Computed values

crystal & space group & case & functional & remark & result \\
\hline
MgCoGa3 & Pnma & - & r2SCAN meta-GGA & - & density of states at the Fermi level 0.55 per eV per atom \\
Ta$_{4}$CN & P2$_{1}$/c & - & r2SCAN+rVV10 & - & net spin moment 0.0 μB per atom \\
Mg2Ag4Zn3 & C2/m & - & r2SCAN meta-GGA & - & density 7.53 g/cc \\
BeSe (110)/6H SiC (10$\bar{1}$0) & - & - & r2SCAN+rVV10 with HSE06 band edges & - & ΔE$_{v}$ (film relative to the substrate) -0.32 eV; ΔE$_{c}$ (film relative to the substrate) 0.10 eV \\
B33 HfPt & Cmcm & (010) face & r2SCAN meta-GGA & - & γ$_{surf}$ 1.9 J m⁻² \\
As$_{2}$Te$_{3}$ (001) grown on cubic GeTe (111) & - & - & r2SCAN+rVV10 & - & interface separation energy 0.521 J m⁻²; minimum interfacial distance 2.77 Å; dipole potential step across the interface -0.358 eV \\
niobium vanadium oxide NbVO$_{4}$ & I4$_{1}$md & - & r2SCAN+U & - & ratio of bulk modulus to shear modulus 2.25; longitudinal sound velocity v$_{L}$ 8.25 km s⁻¹; shear-wave speed c$_{s}$ 4.35 km s⁻¹; average sound velocity 4.87 km s⁻¹; Debye characteristic temperature 650 K; glass limit of κ$_{lat}$ 1.9 W m⁻¹ K⁻¹ \\
cadmium carbodiimide & R$\bar{3}$m & antisite nitrogen on the cadmium sublattice & r2SCAN with HSE06 band edges & - & ε(+1/-1) − E$_{v}$ 0.13 eV; E$_{c}$ − ε(+1/-1) 3.50 eV \\
magnesium zinc oxide Mg$_{2}$ZnO$_{3}$ & P$\bar{3}$m1 & vacancy on the oxygen sublattice, 2d site at (1/3, 2/3, 0.83) & HSE06 hybrid DFT & further charges may be stable & ε(+2/+1) − E$_{v}$ 2.60 eV; E$_{c}$ − ε(+2/+1) 2.37 eV; ε(+1/0) − E$_{v}$ 2.89 eV; E$_{c}$ − ε(+1/0) 2.08 eV \\
La3Au2In4 & C2/m & - & r2SCAN meta-GGA & - & 11 component of the elastic stiffness tensor in Voigt notation 106 GPa; 12 component of the elastic stiffness tensor in Voigt notation 57.2 GPa; 13 component of the elastic stiffness tensor in Voigt notation 34.0 GPa; 22 component of the elastic stiffness tensor in Voigt notation 128 GPa; 23 component of the elastic stiffness tensor in Voigt notation 46.4 GPa; 33 component of the elastic stiffness tensor in Voigt notation 108 GPa \\
strontium monofluorophosphate & P2$_{1}$/c & - & r2SCAN meta-GGA & - & Sr rms displacement from equilibrium along a, ⟨u_a²⟩^(1/2), at 298 K 0.094 Å; rms displacement u$_{rms}$ of Sr along [010] at T = 298 K 0.082 Å; root-mean-square displacement of strontium along the c axis at 298 K 0.091 Å; P rms displacement from equilibrium along a, ⟨u_a²⟩^(1/2), at 298 K 0.080 Å; rms displacement u$_{rms}$ of P along [010] at T = 298 K 0.078 Å; root-mean-square displacement of phosphorus along the c axis at 298 K 0.082 Å \\
RbLiNpSe3 & Cmcm & - & r2SCAN+rVV10 shifted to the HSE06 gap & - & refractive index n$_{a}$ at 589 nm 2.84; n (E ∥ b, λ = 589 nm) 2.31; n$_{c}$(589 nm) 2.69 \\